{"formula": "Ba3AgPuS6", "sg": "R-3c, No. 167", "xc": "r2SCAN+rVV10", "conventional cell volume (hexagonal axes, Z = 6) [Å³]": 1778}
{"formula": "L12 HfAl3", "sg": "Pm-3m, No. 221", "xc": "r2SCAN meta-GGA", "unit cell volume [Å³]": 67.24, "number of atoms in the cell": 4}